triclinic Ag<sub>2</sub>Mo<sub>2</sub>O<sub>7</sub>, conduction-band electrons | HSE06 with spin–orbit coupling | Seebeck coefficient (1e+18 cm⁻³ doping, 900 K) -789 μV K⁻¹ | Seebeck coefficient (1e+19 cm⁻³ doping, 900 K) -590 μV K⁻¹ | Seebeck coefficient (1e+20 cm⁻³ doping, 900 K) -392 μV K⁻¹ | Seebeck coefficient (1e+21 cm⁻³ doping, 900 K) -195 μV K⁻¹
Mo2GeSi3 (P4/nmm) | PET-OMAD-S (machine-learned potential) | C44 151.1 GPa | Poisson's ratio from the Hill-averaged bulk and shear moduli 0.193 | polycrystalline longitudinal sound velocity 7.471 km/s | transverse sound velocity v<sub>t</sub> of the polycrystalline aggregate 4.609 km/s | Θ<sub>D</sub> (elastic) 633.4 K
PrRhNiSnSb (P4/nmm) | DFT (PBEsol) | length of lattice vector a 4.312 angstrom | lattice parameter c 10.56 angstrom | crystallographic density D<sub>x</sub> 9.180 g/cm3 | mean nearest-neighbor separation 2.659 angstrom
C<sub>2</sub>H<sub>6</sub>Cd (P2<sub>1</sub>/c), at 2 GPa | HSE06+D3 | calculated minimum vertical band gap 5.008 eV